DFT results

orthorhombic thallium zinc palladium fluoride TlZnPdF6 (Imma) by r2SCAN meta-GGA -> distance to the next valence band of its spin 1.11 eV
triclinic Dy7C2OI12 (P-1) by r2SCAN+rVV10 -> distance to the next valence band of its spin 0.05 eV
monoclinic AgZrTeO6 (C2/c) by r2SCAN meta-GGA -> distance to the next valence band of its spin 0.00 eV
monoclinic CuTi(PO4)2 (P2_1/m) by r2SCAN meta-GGA -> distance to the next valence band of its spin 0.00 eV